Computed values

[PBEsol+D3] SrB2S4 (space group I4/m, no. 87): formation energy = -1.03 eV per atom
[r2SCAN+rVV10] Ti2PS2 (space group R-3m): formation energy = -1.40 eV per atom
[r2SCAN+rVV10] C10H22N4S2 (space group P21/c, no. 14): formation energy = -0.10 eV per atom
[DFT (LDA)] Nb2PtNi (space group I4/mmm): formation energy = -0.44 eV per atom
[OFR2] TiPt (space group Cmcm, no. 63) (remark: doubtful: it includes the strain energy of another functional's geometry): formation energy = -0.95 eV per atom
[DFT-r2SCAN] ScHf2Al3 (space group Imma): formation energy = -0.40 eV per atom
[DFT-r2SCAN] La2Si4CN6 (space group Pnma): formation energy = -1.36 eV per atom
[DFT-r2SCAN] Y2Ir4Ga3Sn (space group P-4m2): formation energy = -0.74 eV per atom